First-principles data

Ca2CrPO7 (space group Cm), neutral O vacancy (site 2 of 5), 33-atom cell
functional: HSE06 hybrid DFT
calculated gap between the highest occupied and lowest unoccupied levels: 2.231 eV
net μ_spin per cell: 3 Bohr magnetons
largest local spin magnetic moment μ_spin: 1.161 Bohr magnetons